CsTlH (R-3m) by DFT (r2SCAN) -> cell volume (hexagonal axes) 596.0 Å³, number of formula units Z 6
In$_{6}$Ga$_{2}$Te$_{7}$S (Amm2, orthorhombic) by DFT (PBEsol) -> cell volume V 937.9 Å³, number of formula units Z 2, volume per atom 29.31 Å³
GeY$_{2}$Sb$_{2}$Te$_{7}$ (P3m1, trigonal) by rev-vdW-DF2 -> unit cell volume 384.1 Å³, number of atoms in the cell 12
TiSi2C3 (P3m1) by TM -> unit-cell volume 66.96 Å³, number of formula units Z 1
InScNP (P3m1) by WC -> conventional cell volume (Z = 1) 76.47 Å³
MnSc$_{2}$O (R3m, rhombohedral) by hybrid DFT (HSE06) -> volume of the conventional unit cell (hexagonal axes, 12 atoms) 189.2 Å³
Sr$_{2}$ZrNbO$_{6}$ (I4/m, tetragonal) by DFT (r2SCAN) -> volume of the unit cell (20 atoms) 270.9 Å³
YC$_{2}$ (Fmmm, orthorhombic) by HISS+SOC -> cell volume (Z = 4) 165.6 Å³, volume per atom 13.80 Å³
TiRu$_{2}$O$_{6}$ (P4$_{2}$/mnm, tetragonal) by r²SCAN+U -> volume of the conventional unit cell 190.3 Å³, number of atoms in the cell 18
TiS$_{3}$ (P2$_{1}$/m, monoclinic) by DFT-LDA -> unit cell volume 137.0 Å³, number of atoms in the cell 8
In$_{3}$Cu$_{5}$O$_{4}$ (C2/m, monoclinic) by DFT (PBE) -> unit cell volume (24 atoms) 409.5 Å³
Y$_{6}$PtI$_{10}$ (P$\bar{1}$, triclinic) by r²SCAN+rVV10 -> unit cell volume (Z = 1) 626.8 Å³
Li$_{4}$PbTiO$_{6}$ (C2, monoclinic) by DFT (r2SCAN) -> cell volume (Z = 2) 237.8 Å³, volume per atom 9.910 Å³
Ca$_{13}$Pr$_{2}$ (P$\bar{1}$, triclinic) by DFT (r2SCAN) -> unit cell volume 635.4 Å³, number of atoms in the cell 15
zircon-type NdVO$_{4}$ by revPBE -> volume of the conventional unit cell (Z = 4) 364.3 Å³
Mn5B2Ga (I4/mcm) by DFT (PBEsol) -> unit cell volume 315.8 Å³, number of formula units Z 4
Ag$_{3}$Cu$_{3}$Sn$_{2}$ (Pmm2, orthorhombic) by PET-OMat-S (machine-learned potential) -> conventional cell volume (Z = 1) 136.8 Å³
ScPb$_{2}$TaO$_{6}$ (C2/m, monoclinic) by DFT (PBEsol) -> unit cell volume (20 atoms) 264.6 Å³
Ca2MoCu (Immm) by DFT (r2SCAN) -> unit cell volume 4302 Å³, number of atoms in the cell 160
Hf$_{4}$AlC$_{3}$ (P6$_{3}$/mmc, hexagonal) by DFT (r2SCAN) -> cell volume V (16 atoms) 233.1 Å³, volume per atom 14.57 Å³
D022 TaNi$_{3}$ by DFT (r2SCAN) -> volume of the unit cell (8 atoms) 96.05 Å³
Cd$_{4}$MgHgSe$_{4}$Te$_{2}$ (Pmm2, orthorhombic) by optB88-vdW -> volume of the conventional unit cell 383.6 Å³, number of formula units Z 1
La$_{2}$Rh$_{3}$Pt (R$\bar{3}$m, rhombohedral) by DFT (r2SCAN) -> unit-cell volume (hexagonal axes) 341.3 Å³, number of formula units Z 3
PtAu$_{4}$ (Immm, orthorhombic) by SevenNet-l3i5 (machine-learned potential) -> conventional cell volume (10 atoms) 174.7 Å³